Task: estimate the PET-OMAD-S (machine-learned potential) result for tetragonal Hg4ZnSeTe4 in #119 (under biaxial strain of +1% in the (001) plane).
Answer: strain energy per atom 0.755 meV per atom and mean in-plane normal stress in the tension-positive convention 0.378 GPa